{"formula": "Cr", "sg": "Fm-3m", "xc": "RPBE", "unit cell volume [Å³]": 48.39, "number of atoms in the cell": 4}
{"formula": "GeSi7", "sg": "R3", "xc": "PET-OMat-S (machine-learned potential)", "unit cell volume (hexagonal axes) [Å³]": 450.8, "number of formula units Z": 3}
{"formula": "ZrTiSn2C4", "sg": "P3m1", "xc": "HSE06", "unit cell volume [Å³]": 122.5, "number of atoms in the cell": 8}
{"formula": "MoSbF6", "sg": "R-3", "xc": "PBEsol", "remark": "doubtful: two programs disagree under PBEsol", "unit cell volume (hexagonal axes) [Å³]": 401.9, "number of atoms in the cell": 24}
{"formula": "Li6WN4", "sg": "P42/nmc", "xc": "r2SCAN", "unit cell volume [Å³]": 216.9, "number of atoms in the cell": 22}
{"formula": "Ni", "sg": "Fm-3m", "xc": "PBEsol", "unit cell volume (4 atoms) [Å³]": 41.54}
{"formula": "Ca2MgMoO6", "sg": "Fm-3m", "xc": "LDA", "unit cell volume [Å³]": 455.3, "number of formula units Z": 4, "volume per atom [Å³]": 11.38}
{"formula": "HfTiW2Si4", "sg": "Pmmm", "xc": "r2SCAN", "unit cell volume [Å³]": 119.7, "number of atoms in the cell": 8}